Calculated properties

We ran r2SCAN0 on HfAg intermetallic in P4/nmm, no. 129 and found that its unit-cell volume is 77.52 Å³ and its number of atoms in the cell is 4.
We ran r2SCAN+rVV10 on Sr2P4O12·6H2O in P-1 and found that its unit-cell volume is 367.9 Å³, its number of atoms in the cell is 36 and its volume per atom is 10.22 Å³.
We ran r2SCAN+rVV10 on Sr<sub>3</sub>Au<sub>2</sub>Zn<sub>2</sub>P<sub>4</sub> (strontium gold zinc phosphide) in P-3m1, no. 164 and found that its unit-cell volume is 240.4 Å³, its number of atoms in the cell is 11 and its volume per atom is 21.85 Å³.
We ran GGA-PBEsol on BaTiO3 in Amm2 and found that its unit-cell volume (10 atoms) is 128.5 Å³.
We ran PET-OMAD-S (machine-learned potential) on CsRbCl2 in P-3m1 and found that its unit-cell volume (4 atoms) is 150.9 Å³.
When B<sub>5</sub>AlN<sub>4</sub>P<sub>2</sub> in R3, no. 146 is calculated with r²SCAN, the unit-cell volume (hexagonal axes, Z = 3) is 322.3 Å³.
We ran GGA-PBEsol on ZnSe (zinc selenide) in P6<sub>3</sub>/mmc, no. 194 and found that its unit-cell volume (Z = 2) is 73.97 Å³.
We ran GGA-PBEsol on PbSn<sub>4</sub>ZnSe<sub>6</sub> (lead tin zinc selenide) in P2/m, no. 10 and found that its unit-cell volume (Z = 1) is 305.1 Å³.
We ran r²SCAN on W<sub>3</sub>MoMn<sub>8</sub> intermetallic in P3m1, no. 156 and found that its unit-cell volume is 155.9 Å³, its number of formula units Z is 1 and its volume per atom is 12.99 Å³.
When CaPdGa2Sn in I4mm is calculated with PET-OMat-S (machine-learned potential), the unit-cell volume is 219.3 Å³ and the number of formula units Z is 2.
When BaRuCuGe<sub>2</sub> (barium ruthenium copper germanide) in I-4m2, no. 119 is calculated with revTPSS, the unit-cell volume is 207.1 Å³ and the number of atoms in the cell is 10.
When KYbSe<sub>2</sub> (potassium ytterbium selenide) in P6<sub>3</sub>/mmc, no. 194 is calculated with HSE, the unit-cell volume is 224.8 Å³, the number of atoms in the cell is 8 and the volume per atom is 28.11 Å³.
When CsSbN2 in Fd-3m is calculated with GGA-PBEsol (remark: doubtful: two programs disagree under PBEsol), the unit-cell volume is 693.4 Å³ and the number of formula units Z is 8.
We ran r²SCAN on Ge2SeS in Pmc21 and found that its unit-cell volume is 187.6 Å³ and its number of formula units Z is 2.
We ran MACE-MPA-0 (machine-learned potential) on GaIn2 in P-3m1 and found that its unit-cell volume is 73.76 Å³ and its number of atoms in the cell is 3.
When Fe2Co3Ga in P-3m1 is calculated with r²SCAN, the unit-cell volume is 68.46 Å³ and the number of formula units Z is 1.
We ran rev-vdW-DF2 on SnBiTe3 in P21/m and found that its unit-cell volume is 344.9 Å³ and its number of formula units Z is 2.
When RuPt intermetallic in P4/mmm, no. 123 is calculated with r2SCAN+rVV10, the unit-cell volume is 28.58 Å³ and the number of formula units Z is 1.
We ran MACE-MPA-0 (machine-learned potential) on Pu2SeS in P4/mmm and found that its unit-cell volume is 94.66 Å³ and its number of formula units Z is 1.
We ran HISS+SOC on TiPTe in Immm, no. 71 and found that its unit-cell volume (Z = 4) is 218.2 Å³.
When Rb<sub>2</sub>PtBr<sub>6</sub> (rubidium platinum bromide) in P6<sub>3</sub>mc, no. 186 is calculated with r2SCAN+rVV10, the unit-cell volume is 554.4 Å³ and the number of formula units Z is 2.
We ran LDA on TiPd<sub>2</sub>Cu intermetallic in P4/mmm, no. 123 and found that its unit-cell volume is 53.84 Å³ and its number of formula units Z is 1.
We ran PET-OMat-S (machine-learned potential) on Zn2SSe in I-42d and found that its unit-cell volume is 349.5 Å³, its number of formula units Z is 4 and its volume per atom is 21.85 Å³.
When K2H2Te in C2/c is calculated with r²SCAN, the unit-cell volume (20 atoms) is 550.2 Å³.